* S$_{3}$SeSi$_{2}$ (space group Cm): r²SCAN+rVV10 3p orbital population per Si atom (occupied states) 2.2, 4p orbital population per Se atom (occupied states) 4.4, barycentre of the filled part of the Se 4p band referenced to the valence band edge E$_{v}$ -2.16 eV, 3p orbital population per S atom (occupied states) 4.5, barycentre of the filled part of the S 3p band referenced to the valence band edge E$_{v}$ -2.74 eV
* Ca$_{3}$GdSb$_{3}$ (space group Cc): r²SCAN+rVV10 5d orbital population per Gd atom (occupied states) 2.0, 4f orbital population per Gd atom (occupied states) 7.1, barycentre of the filled part of the Gd 4f band referenced to the valence band edge E$_{v}$ -5.80 eV, 5s orbital population per Sb atom (occupied states) 1.7, barycentre of the filled part of the Sb 5s band referenced to the valence band edge E$_{v}$ -8.85 eV, 5p orbital population per Sb atom (occupied states) 4.6